Simulation summary

Crystal  Symmetry  Functional  Result
Zn₅Ba  Cmcm  r²SCAN  plasma frequency 3.88 eV; rms Fermi velocity 5.62 ×10⁵ m/s; resistivity times mean free path 19.8 ×10⁻¹⁶ Ω m²; lowest plasma frequency 3.31 eV; highest plasma frequency 4.48 eV; resistivity times mean free path along best axis 15.4 ×10⁻¹⁶ Ω m²
Au₃AgCa  Cmcm  r²SCAN  plasma frequency 4.60 eV; rms Fermi velocity 7.89 ×10⁵ m/s; resistivity times mean free path 19.6 ×10⁻¹⁶ Ω m²; lowest plasma frequency 4.39 eV; highest plasma frequency 4.93 eV; resistivity times mean free path along best axis 16.8 ×10⁻¹⁶ Ω m²
AlRu₂Sb  Fm3̄m  r²SCAN  plasma frequency 3.53 eV; rms Fermi velocity 8.87 ×10⁵ m/s; resistivity times mean free path 37.1 ×10⁻¹⁶ Ω m²
GaTa₃  I4̄  r²SCAN  plasma frequency 1.70 eV; rms Fermi velocity 1.64 ×10⁵ m/s; resistivity times mean free path 29.7 ×10⁻¹⁶ Ω m²; lowest plasma frequency 1.64 eV; highest plasma frequency 1.82 eV; resistivity times mean free path along best axis 27.2 ×10⁻¹⁶ Ω m²